First-principles data

zircon-type YAsO4 / DFT-LDA / E_f: -2.71 eV/atom
Tl5Sn3Br12 [P-62m] / r²SCAN+rVV10 / E_f: -0.86 eV/atom
Te4Sb3AsSe2 [Cm, #8] / r²SCAN+D3(BJ) / E_f: -0.15 eV/atom
CsAgBiBr5 (cesium silver bismuth bromide) [C2/c, #15] / r²SCAN+rVV10 / E_f: -1.02 eV/atom
Li4MgReO6 (lithium magnesium rhenium oxide) [C2, #5] / r2SCAN meta-GGA / E_f: -2.23 eV/atom
intermetallic PtAg3 [I4/mmm, #139] / r2SCAN meta-GGA / E_f: -0.01 eV/atom
Sr5Al2Sb6 [Pnma] / r²SCAN+rVV10 / E_f: -0.99 eV/atom
AlZnPO [P1, #1] / r²SCAN+rVV10 / E_f: -1.52 eV/atom
Ba2AuN (barium gold nitride) [R-3m, #166] / WC / E_f: -0.71 eV/atom
Ti3NbN4 (titanium niobium nitride) [Pmm2, #25] / HSE06 hybrid DFT (remark: doubtful: it includes the strain energy of another functional's geometry) / E_f: -1.46 eV/atom
CdZnS2 [Pna21] / r2SCAN meta-GGA / E_f: -0.89 eV/atom
TiO (titanium oxide) [Cm, #8] / r²SCAN+U / E_f: -2.55 eV/atom; vs expt.: TiO (phase not stated): formation enthalpy = -519.7 kJ/mol (298 K)
CuLi4NI2 [Immm, #71] / rev-vdW-DF2 / E_f: -0.91 eV/atom
tongbaite (Cr3C2) / PET-OMATPES (a learned potential that was trained on r²SCAN), at its own relaxed structure and not DFT's / E_f: -0.13 eV/atom; vs expt.: formation enthalpy = -85.1 kJ/mol (298 K)
FePd [P4/nmm] / r2SCAN meta-GGA / E_f: -0.12 eV/atom
intermetallic IrPtAl2 [Fm-3m, #225], superlattice period 1 + 1 / DFT (PBEsol) / E_f: -0.88 eV/atom